Simulation summary

Al(001) deposited on rock salt-structured LiF(110) was studied in r2SCAN+rVV10, where its interfacial separation equals 2.34 Å.